Calculated properties

| formula | space group | method | total magnetic moment [μB per formula unit] |
|---|---|---|---|
| LuMoGe | Cmcm | r²SCAN | 0.00 |